[MACE-MPA-0 (machine-learned potential)] Co2PdMn [P21/m]: volume of the conventional unit cell (8 atoms) = 102.0 Å³
[PBEsol] WCd2ZnN4 [No. 7]: volume of the conventional unit cell = 224.8 Å³, number of atoms in the cell = 16
[r2SCAN+rVV10] K2SO3 [No. 164]: volume of the conventional unit cell (Z = 2) = 207.7 Å³, volume per atom = 17.31 Å³
[HSE06] NiPdAuZn3 [I4/mmm]: volume of the conventional unit cell = 334.7 Å³, number of atoms in the cell = 24
[AM05] Zn4CuO5 [No. 119] (remark: doubtful): volume of the conventional unit cell (20 atoms) = 235.0 Å³, volume per atom = 11.75 Å³
[PBEsol] Al3Sc3P2O6 [No. 12]: volume of the conventional unit cell = 352.6 Å³, number of atoms in the cell = 28
[r2SCAN] HgTa3C2S2 [No. 166]: volume of the conventional unit cell (hexagonal axes, 24 atoms) = 390.0 Å³
[LDA] In2NCl [No. 31]: volume of the conventional unit cell (Z = 2) = 178.5 Å³
[r2SCAN] Ba2La2O5 [P21/c]: volume of the conventional unit cell (Z = 2) = 326.3 Å³
[HSE06] InCd2KSe4 [No. 121] (remark: doubtful: it relaxed to a cell whose proportions differ from the given one's by over 8%): volume of the conventional unit cell = 507.5 Å³, number of formula units Z = 2
[SCAN+rVV10] WNbTaHfSi2 [No. 8]: volume of the conventional unit cell = 191.1 Å³, number of formula units Z = 2
[r2SCAN] ZrPd [Cmcm]: volume of the conventional unit cell (8 atoms) = 152.2 Å³
[r2SCAN0] Al5P3AsSb [No. 160]: volume of the conventional unit cell (hexagonal axes) = 671.1 Å³, number of atoms in the cell = 30
[r2SCAN] Al3ScO6 [No. 146]: volume of the conventional unit cell (hexagonal axes, 30 atoms) = 276.3 Å³
[PBEsol] Ni2Pd3Mg [No. 164]: volume of the conventional unit cell (6 atoms) = 80.20 Å³
[BEEF-vdW] Al2MgSc [No. 123]: volume of the conventional unit cell (4 atoms) = 75.04 Å³
[PBEsol] Rh3Li2NaTe6 [No. 148]: volume of the conventional unit cell (hexagonal axes, Z = 3) = 813.8 Å³
[r2SCAN] GaSrGe [No. 187]: volume of the conventional unit cell = 74.25 Å³, number of formula units Z = 1
[r2SCAN+rVV10] In2Na5S2 [No. 63]: volume of the conventional unit cell = 853.6 Å³, number of formula units Z = 4
[r2SCAN] Pt6GeGa2 [No. 174]: volume of the conventional unit cell (Z = 1) = 138.8 Å³
[PBEsol] Ir4YCa [No. 216]: volume of the conventional unit cell = 419.9 Å³, number of atoms in the cell = 24
[r2SCAN] In17NbSe27 [P1]: volume of the conventional unit cell = 1224 Å³, number of atoms in the cell = 45
[PBEsol] Ni2Pd4Si7Ge [No. 8]: volume of the conventional unit cell (28 atoms) = 412.2 Å³
[PBEsol] Co2EuSb2 [No. 139]: volume of the conventional unit cell = 195.1 Å³, number of atoms in the cell = 10